{"compound": "orthorhombic Fe₄LuGe₂", "space_group": "No. 58", "method": "r2SCAN", "magnetic moment [μB per formula unit]": 9.63}
{"compound": "tetragonal ZrSiSe", "space_group": "No. 129", "method": "PBE", "total magnetic moment per formula unit [μB]": 0.00}
{"compound": "orthorhombic FeUB₂", "space_group": "No. 62", "method": "r2SCAN", "magnetic moment [μB per formula unit]": 1.4}
{"compound": "cubic MoGaTe₂", "space_group": "No. 216", "method": "r2SCAN+rVV10", "magnetic moment [μB/formula unit]": 0.00}
{"compound": "hexagonal AlZrPt₂", "space_group": "No. 194", "method": "r2SCAN", "magnetic moment [μB per formula unit]": 0.00}
{"compound": "monoclinic CoFe₃B₄", "space_group": "No. 7", "method": "PBEsol", "remark": "another spin order may be lower", "magnetic moment per formula unit [μB]": 4.14}
{"compound": "Cu12Cd6Sn5MoTe18Se5Br", "space_group": "P1", "method": "r2SCAN+rVV10", "remark": "the magnetic order is undecided", "magnetic moment per formula unit [μB]": 2.97}
{"compound": "monoclinic V₂Ca₃O₈", "space_group": "No. 15", "method": "HSE06", "total spin moment [μB per formula unit]": 0.00}
{"compound": "TiTeF8", "space_group": "P21", "method": "r2SCAN+rVV10", "net moment [μB per formula unit]": 0.00}
{"compound": "cubic CrLi₄Cl₆F", "space_group": "No. 216", "method": "r2SCAN+U", "magnetic moment [μB per formula unit]": 0.00}
{"compound": "hexagonal Sn₆Fe₆Gd", "space_group": "No. 191", "method": "r2SCAN", "net magnetic moment [μB per formula unit]": 7.51}
{"compound": "tetragonal NiMnCrNbTi", "space_group": "No. 123", "method": "r2SCAN", "remark": "the magnetic order is undecided", "magnetic moment [μB per formula unit]": 2.78}
{"compound": "LiCu3Mn5O12", "space_group": "I212121", "method": "HSE06", "remark": "the magnetic order is undecided", "total magnetic moment [μB/formula unit]": 15.00}
{"compound": "hexagonal InPdTb", "space_group": "No. 189", "method": "r2SCAN", "remark": "4f moments left out", "total magnetic moment [μB/formula unit]": 0.00}
{"compound": "monoclinic C₈H₁₁FeO₅", "space_group": "No. 11", "method": "r2SCAN+rVV10", "magnetic moment per formula unit [μB]": 0.00}
{"compound": "K6V6NiO14", "space_group": "R-3", "method": "r2SCAN", "remark": "another spin order may be lower", "net magnetic moment per formula unit [μB]": 12.02}
{"compound": "tetragonal Ni₆PdPt₂", "space_group": "No. 136", "method": "r2SCAN", "magnetic moment [μB per formula unit]": 5.85}
{"compound": "LiH5TeO6", "space_group": "Pc", "method": "r2SCAN+rVV10", "total spin moment per formula unit [μB]": 0.00}
{"compound": "rhombohedral GaInMgO₄", "space_group": "No. 160", "method": "r2SCAN", "magnetic moment [μB/formula unit]": 0.00}
{"compound": "hexagonal Tl₃Pd₂IrY₃", "space_group": "No. 189", "method": "r2SCAN", "magnetic moment [μB per formula unit]": 0.00}
{"compound": "rock-salt ScP", "method": "r2SCAN", "magnetic moment [μB/formula unit]": 0.00}
{"compound": "tetragonal Ga₅AlCo₄Rh₂", "space_group": "No. 139", "method": "vdW-DF2", "remark": "another spin order may be lower", "net magnetic moment per formula unit [μB]": 0.98}
{"compound": "Pt3Au4Sn7", "space_group": "R-3m", "method": "r2SCAN+rVV10", "total magnetic moment per formula unit [μB]": 0.00}
{"compound": "orthorhombic Bi₃In₂Na₃", "space_group": "No. 63", "method": "r2SCAN+rVV10", "net moment per formula unit [μB]": 0.00}
{"compound": "rhombohedral ThLi₄Ge₂", "space_group": "No. 166", "method": "r2SCAN", "total spin moment [μB/formula unit]": 0.00}
{"compound": "trigonal MoMn₂S₂Se₄", "space_group": "No. 156", "method": "r2SCAN+rVV10", "remark": "another spin order may be lower", "magnetic moment [μB per formula unit]": 6.00}
{"compound": "tetragonal Co₄LuB₄", "space_group": "No. 137", "method": "PBE", "total magnetic moment [μB per formula unit]": 0.00}
{"compound": "monoclinic NiPr₃Te", "space_group": "No. 11", "method": "r2SCAN+rVV10", "remark": "4f moments left out", "total spin moment per formula unit [μB]": 0.00}
{"compound": "rhombohedral Ga₃TiO₆", "space_group": "No. 146", "method": "rMS-RPBEl", "remark": "another spin order may be lower", "total spin moment [μB per formula unit]": 1.00}
{"compound": "Ag2MnGaSe4", "space_group": "Fmm2", "method": "TM", "remark": "another spin order may be lower", "net moment [μB per formula unit]": 4.0}
{"compound": "ScMo2O6", "space_group": "P21", "method": "r2SCAN+U", "total magnetic moment [μB/formula unit]": 0.00}
{"compound": "Ga3AlGeTe4", "space_group": "P1", "method": "r2SCANh", "magnetic moment [μB per formula unit]": 0.00}